First-principles data

Cu4HfSc (P4/mmm) was studied in r2SCAN (remark: metallic, and in good metals electrons carry most of the heat), where its electronic thermal conductivity LσT at 300 K (Wiedemann–Franz) equals 26 W/m-K, its K/G equals 2.46, its speed of longitudinal sound waves equals 4.73 km/s, its transverse wave speed cT equals 2.43 km/s, its mean sound velocity vm equals 2.72 km/s, its Debye temperature θD equals 329 K and its minimum lattice thermal conductivity equals 0.88 W/m-K.
Within r2SCAN+U, the (10-14) surface of MnHfB2O6 (R-3) (on: cation) (remark: with the H2O split) is found to have an adsorption energy of H2O at a cation site of -1.65 eV and a relative energy of adsorption ΔEad(H2O) − ΔEad(NH3) at a surface metal or metalloid ion of -0.01 eV.